Simulation summary

Task: estimate the DFT (r2SCAN) result for Al4CuPdBa2 [No. 38].
Answer: reflectance (450 nm) 43 %, reflectance (550 nm) 43 %, reflectance (633 nm) 45 % and reflectance (650 nm) 47 %

Q: What does r²SCAN+rVV10 give for WNb2S6 [No. 12]?
A: The reflectance (450 nm) is 35 %, the reflectance (550 nm) is 44 %, the reflectance (633 nm) is 42 % and the reflectance (650 nm) is 42 %.

Task: estimate the DFT (r2SCAN) result for Zn4Ag3Pd [No. 53].
Answer: reflectance (450 nm) 60 %, reflectance (550 nm) 64 %, reflectance (633 nm) 75 % and reflectance (650 nm) 76 %

Q: What does DFT (r2SCAN) give for InPdLu [No. 189]?
A: The reflectance (450 nm) is 48 %, the reflectance (550 nm) is 49 %, the reflectance (633 nm) is 54 % and the reflectance (650 nm) is 54 %.